Calculated properties

## CaAgBiF6 [P42nm], electrons
HSE06 + spin-orbit coupling results
remark: The electrons are so heavy that they may hop rather than move in bands, which the calculation assumes
Seebeck coefficient at 900 K (doping 1e+18 per cm³): -810 μV/K
Seebeck coefficient at 900 K (doping 1e+19 per cm³): -612 μV/K
Seebeck coefficient at 900 K (doping 1e+20 per cm³): -413 μV/K
Seebeck coefficient at 900 K (doping 1e+21 per cm³): -210 μV/K

## NiSiTe [Pca21], electrons
r²SCAN + spin-orbit coupling results
remark: The undoped crystal's own electrons and holes change the coefficient by 10 μV/K or more up to 10²⁰ per cm³ at 300 K, up to 10²¹ at 600 K and up to 10²¹ at 900 K, and the second set's often at heavier doping and lower temperature too. Those values, of which some even have their sign reversed, hang on the overlap, and on giving electrons and holes the same relaxation time. r2SCAN can close a real gap. HSE06 gives these bands no gap
Seebeck coefficient at 900 K (doping 1e+18 per cm³): 65 μV/K
Seebeck coefficient at 900 K (doping 1e+19 per cm³): 65 μV/K
Seebeck coefficient at 900 K (doping 1e+20 per cm³): 58 μV/K
Seebeck coefficient at 900 K (doping 1e+21 per cm³): -37 μV/K

## tetragonal Na3PS4 [P-421c, no. 114], CB electrons
r²SCAN + spin-orbit coupling results
Seebeck coefficient at 900 K (doping 1e+18 per cm³): -579 μV/K
Seebeck coefficient at 900 K (doping 1e+19 per cm³): -382 μV/K
Seebeck coefficient at 900 K (doping 1e+20 per cm³): -194 μV/K
Seebeck coefficient at 900 K (doping 1e+21 per cm³): -66 μV/K

## tetragonal SrAgTeF [P4/nmm, no. 129], CB electrons
HSE06 + spin-orbit coupling results
Seebeck coefficient at 900 K (doping 1e+18 per cm³): -464 μV/K
Seebeck coefficient at 900 K (doping 1e+19 per cm³): -270 μV/K
Seebeck coefficient at 900 K (doping 1e+20 per cm³): -108 μV/K

## orthorhombic potassium gallium hydride KGaH4 [Pnma, no. 62], holes
r²SCAN + spin-orbit coupling results
Seebeck coefficient at 900 K (doping 1e+18 per cm³): 815 μV/K
Seebeck coefficient at 900 K (doping 1e+19 per cm³): 617 μV/K
Seebeck coefficient at 900 K (doping 1e+20 per cm³): 419 μV/K
Seebeck coefficient at 900 K (doping 1e+21 per cm³): 224 μV/K

## rhombohedral CaZr(BO3)2 [R-3, no. 148], CB electrons
HSE06 + spin-orbit coupling results
Seebeck coefficient at 900 K (doping 1e+18 per cm³): -796 μV/K
Seebeck coefficient at 900 K (doping 1e+19 per cm³): -598 μV/K
Seebeck coefficient at 900 K (doping 1e+20 per cm³): -400 μV/K
Seebeck coefficient at 900 K (doping 1e+21 per cm³): -203 μV/K

## BaSr3Ca2Mo2O12 [R3m], electrons
HSE06 + spin-orbit coupling results
Seebeck coefficient at 900 K (doping 1e+18 per cm³): -751 μV/K
Seebeck coefficient at 900 K (doping 1e+19 per cm³): -553 μV/K
Seebeck coefficient at 900 K (doping 1e+20 per cm³): -355 μV/K
Seebeck coefficient at 900 K (doping 1e+21 per cm³): -163 μV/K

## orthorhombic beryllium tin nitride BeSnN2 [Pna21, no. 33], CB electrons
HSE06 + spin-orbit coupling results
Seebeck coefficient at 900 K (doping 1e+18 per cm³): -465 μV/K
Seebeck coefficient at 900 K (doping 1e+19 per cm³): -271 μV/K
Seebeck coefficient at 900 K (doping 1e+20 per cm³): -108 μV/K

## tetragonal calcium tin telluride Ca3SnTe4 [P4/mmm, no. 123], holes
r²SCAN + spin-orbit coupling results
remark: The undoped crystal's own electrons and holes change the coefficient by 10 μV/K or more up to 10¹⁸ per cm³ at 900 K, and the second set's often at heavier doping and lower temperature too. Those values hang on the gap, and on giving electrons and holes the same relaxation time. r2SCAN usually makes a gap too narrow. HSE06 gives these bands a gap of 0.86 eV
Seebeck coefficient at 900 K (doping 1e+18 per cm³): 291 μV/K
Seebeck coefficient at 900 K (doping 1e+19 per cm³): 293 μV/K
Seebeck coefficient at 900 K (doping 1e+20 per cm³): 119 μV/K

## SnGeTe2 [R3m], holes
HSE06 + spin-orbit coupling results
Seebeck coefficient at 900 K (doping 1e+18 per cm³): -91 μV/K
Seebeck coefficient at 900 K (doping 1e+19 per cm³): -70 μV/K
Seebeck coefficient at 900 K (doping 1e+20 per cm³): 84 μV/K

## hexagonal cobalt gold sulfide CoAuS2 [P63/mmc, no. 194], CB electrons
r²SCAN + spin-orbit coupling results
remark: The undoped crystal's own electrons and holes change the coefficient by 10 μV/K or more up to 10¹⁹ per cm³ at 600 K and up to 10²⁰ at 900 K, and the second set's often at heavier doping and lower temperature too. Those values hang on the gap, and on giving electrons and holes the same relaxation time. r2SCAN usually makes a gap too narrow. HSE06 gives these bands a gap of 1.17 eV
Seebeck coefficient at 900 K (doping 1e+19 per cm³): -271 μV/K
Seebeck coefficient at 900 K (doping 1e+20 per cm³): -346 μV/K
Seebeck coefficient at 900 K (doping 1e+21 per cm³): -178 μV/K

## Ag4ZrSe4 [I-42m], electrons
r²SCAN + spin-orbit coupling results
Seebeck coefficient at 900 K (doping 1e+18 per cm³): -507 μV/K
Seebeck coefficient at 900 K (doping 1e+19 per cm³): -311 μV/K
Seebeck coefficient at 900 K (doping 1e+20 per cm³): -137 μV/K